Computed values

Q: What does r2SCAN give for Mg5 Sb4 Sr1 (P-3m1)?
A: The modulus of elasticity in shear is 21 GPa and the E-modulus is 54 GPa.

Q: What does r²SCAN+rVV10 give for B1 Gd1 Si1 (P-6m2)?
A: The modulus of elasticity in shear is 117 GPa and the E-modulus is 271 GPa.